DFT results

1. Cs2HI (#127), (001) in-plane biaxial strain of +1%: DFT (r2SCAN) volume 43.8 Å³/atom